Hf5Zr3N2 (Ibam) by DFT (r2SCAN) => energy above hull (E_hull) 117 meV atom⁻¹, cohesive energy 6.57 eV atom⁻¹, DOS at the Fermi level 0.83 per eV per atom, unrenormalized Sommerfeld coefficient γ_0 19.6 mJ/(mol K²), density 10.68 g cm⁻³, formation energy per atom including spin-orbit coupling -0.729 eV atom⁻¹
AgAl5Fe4 (P4/mmm) by DFT (r2SCAN) => energy above hull (E_hull) 58 meV atom⁻¹, cohesive energy 4.12 eV atom⁻¹, DOS at the Fermi level 0.41 per eV per atom, unrenormalized Sommerfeld coefficient γ_0 9.7 mJ/(mol K²), density 5.95 g cm⁻³